First-principles data

compound  symmetry  functional  result
RbTlTiO3  Pnma  r²SCAN+rVV10  unit cell volume (24 atoms) 467.3 Å³
tetragonal Ti3Ni  P4/mmm  MACE-MPA-0 (machine-learned potential)  cell volume V 61.15 Å³; number of formula units Z 1
tetragonal In4N2PAs  I-4  r²SCAN+D3(BJ)-ATM+SOC  unit-cell volume 325.6 Å³; number of atoms in the cell 16; volume per atom 20.35 Å³
triclinic GaReI6  P-1  r²SCAN+rVV10  volume of the conventional unit cell 1974 Å³; number of formula units Z 6; volume per atom 41.12 Å³
tetragonal Nb3Si  -  revTPSS  unit-cell volume (32 atoms) 536.3 Å³
Hf2AgNi3Al2  P-4m2  r²SCAN  volume of the conventional unit cell 118.1 Å³; number of atoms in the cell 8
orthorhombic TiNi5  Cmmm  HSE06  cell volume (Z = 2) 132.7 Å³
CaInN  P4/nmm  r²SCAN  volume of the unit cell (6 atoms) 109.5 Å³; volume per atom 18.25 Å³
monoclinic Ca2Au2In3  C2/m  r²SCAN  cell volume (Z = 2) 338.8 Å³
tetragonal Ru4Ir5  I4/mmm  r²SCAN+rVV10  conventional cell volume 247.9 Å³; number of atoms in the cell 18
B1 NbC  -  r²SCAN+rVV10  unit-cell volume (8 atoms) 89.60 Å³
orthorhombic ordered GaP0.5Sb0.5  Pmm2  PBEsol  cell volume V 384.7 Å³; number of atoms in the cell 16; volume per atom 24.04 Å³